Simulation summary

r²SCAN gives CdRhNiSn (#216) a unit-cell volume of 252.0 Å³ and a number of formula units Z of 4. r²SCAN+rVV10 predicts that YInTe2 (#166) has a unit-cell volume (hexagonal axes, 12 atoms) of 399.1 Å³. HSE gives Cs2SrCaBr6 (#225) a unit-cell volume of 1618 Å³, a number of formula units Z of 4 and a volume per atom of 40.45 Å³. r²SCAN predicts that CuAlP4 (#14) has a unit-cell volume (24 atoms) of 454.8 Å³. MACE-MPA-0 (machine-learned potential) predicts that Hf2ZrCN2 (I4mm) has a unit-cell volume (Z = 2) of 144.4 Å³ and a volume per atom of 12.04 Å³. r²SCAN gives CsRbGe2F6 (#6) a unit-cell volume of 212.6 Å³ and a number of atoms in the cell of 10. TM gives RbCsAg3AuP2 (#8) a unit-cell volume of 493.8 Å³ and a number of atoms in the cell of 16. PET-MAD-S 1.6 (machine-learned potential) predicts that Cs (#229) has a unit-cell volume (2 atoms) of 235.2 Å³. PBE+D3(BJ) gives Ta2MoReS8 (#8) a unit-cell volume of 425.7 Å³ and a number of formula units Z of 2. GGA-PBE predicts that RbSbF6 (P63mc) has a unit-cell volume of 533.6 Å³ and a number of atoms in the cell of 16. LDA predicts that P (#64) has a unit-cell volume (8 atoms) of 135.1 Å³. r²SCAN predicts that Cu16Zn7Sn8VS32 (P1) has a unit-cell volume of 1272 Å³ and a number of formula units Z of 1. GGA-PBEsol predicts that Pb2Sn2SeTe3 (R3m) has a unit-cell volume (hexagonal axes) of 742.9 Å³, a number of formula units Z of 3 and a volume per atom of 30.95 Å³. MACE-MPA-0 (machine-learned potential) predicts that TaVW2 (#44) has a unit-cell volume of 128.2 Å³, a number of formula units Z of 2 and a volume per atom of 16.03 Å³. SCAN+rVV10 predicts that BiInSe3 (#160) has a unit-cell volume (hexagonal axes) of 407.3 Å³ and a number of formula units Z of 3. HSE06+D3 predicts that dysprosium gallium garnet (Dy3Ga5O12) has a unit-cell volume (Z = 8) of 1806 Å³ and a volume per atom of 11.29 Å³. GGA-PBEsol predicts that GeSi7 (P3m1) has a unit-cell volume of 162.7 Å³ and a number of formula units Z of 1. r²SCAN+rVV10 gives Ba2MnS4 (#62) a unit-cell volume (Z = 4) of 716.2 Å³. PET-OMAD-S (machine-learned potential) gives Re2GaC (#194) a unit-cell volume of 98.12 Å³ and a number of formula units Z of 2. GGA-PBEsol predicts that RuTiV2O8 (#8) has a unit-cell volume (Z = 2) of 273.9 Å³. r²SCAN gives NbCoRhIr (#47) a unit-cell volume of 56.00 Å³ and a number of atoms in the cell of 4. r²SCAN predicts that IrNi3SiGe (#187) has a unit-cell volume of 73.09 Å³ and a number of atoms in the cell of 6. r²SCAN+rVV10 predicts that CaSiH (#166) has a unit-cell volume (hexagonal axes) of 629.6 Å³ and a number of formula units Z of 12. PET-MAD-S 1.6 (machine-learned potential) predicts that InAlAsP (#115) has a unit-cell volume of 194.0 Å³, a number of formula units Z of 2 and a volume per atom of 24.26 Å³.